Simulation summary

hexagonal vanadium monosulfide (space group P6$_3$/mmc, hexagonal), temperature: 300
functional: Boltzmann equation in r2SCAN+rVV10
mean width of the phonons, as a share of their frequency, at 300 K by the Boltzmann equation in r2SCAN: 0.79 %
share of the lattice thermal conductivity that is tunnelling between modes at 300 K by the Boltzmann equation in r2SCAN: 0.50 %